Calculated properties

Compound	Space group	Case	Theory	Result
tetragonal InTlSe$_2$	I4/mcm	temperature: 600, bands: hse06, carriers: electrons, doping: 19	AMSET without the carriers' screening of phonons (r2SCAN's bands fitted to HSE06's, with spin-orbit coupling)	AMSET electron drift mobility at T = 600 K 13 cm² V⁻¹ s⁻¹; electron mobility μ$_e$ at 600 K along the second-highest-mobility axis (AMSET) 11 cm² V⁻¹ s⁻¹; ratio of POP to total scattering rate for electrons in the pristine crystal at T = 600 K 98 %; 1/τ$_{POP}$ (electrons, pure crystal, 600 K) 303.6 per ps; μ$_n$ from AMSET at 600 K and 10¹⁹ electrons/cm³ 13 cm² V⁻¹ s⁻¹; AMSET n-type conductivity at 600 K for n = 10¹⁹ cm⁻³ 20 S/cm
MgBeSe2	I-42d	-	AMSET without the carriers' screening of phonons (r2SCAN's bands fitted to HSE06's, with spin-orbit coupling)	AMSET electron drift mobility at T = 600 K 38 cm² V⁻¹ s⁻¹; maximum n-type power factor at 600 K (AMSET) 4.8 μW/(cm K²); thermoelectric power from AMSET for 10¹⁹ electrons/cm³ at 600 K -258 uV/K; maximum figure of merit zT under electron doping at 600 K using an assumed lattice thermal conductivity 0.21; electron mobility μ$_e$ at 600 K along the second-highest-mobility axis (AMSET) 41 cm² V⁻¹ s⁻¹; 1/τ$_{POP}$ (electrons, pure crystal, 600 K) 113.7 per ps
BeMgSi$_2$P$_4$	I-4	-	AMSET without the carriers' screening of phonons (r2SCAN's bands fitted to HSE06's, with spin-orbit coupling)	AMSET electron drift mobility at T = 600 K 139 cm² V⁻¹ s⁻¹; maximum n-type power factor at 600 K (AMSET) 25.7 μW/(cm K²); thermoelectric power from AMSET for 10¹⁹ electrons/cm³ at 600 K -286 uV/K; maximum figure of merit zT under electron doping at 600 K using an assumed lattice thermal conductivity 0.58; electron mobility μ$_e$ at 600 K along the second-highest-mobility axis (AMSET) 164 cm² V⁻¹ s⁻¹; 1/τ$_{POP}$ (electrons, pure crystal, 600 K) 29.0 per ps
AlSe	P63/mmc	-	AMSET without the carriers' screening of phonons (r2SCAN's bands fitted to HSE06's, with spin-orbit coupling)	AMSET electron drift mobility at T = 600 K 46 cm² V⁻¹ s⁻¹; maximum n-type power factor at 600 K (AMSET) 21.4 μW/(cm K²); thermoelectric power from AMSET for 10¹⁹ electrons/cm³ at 600 K -402 uV/K; maximum figure of merit zT under electron doping at 600 K using an assumed lattice thermal conductivity 0.82; electron mobility μ$_e$ at 600 K along the second-highest-mobility axis (AMSET) 46 cm² V⁻¹ s⁻¹; 1/τ$_{POP}$ (electrons, pure crystal, 600 K) 74.8 per ps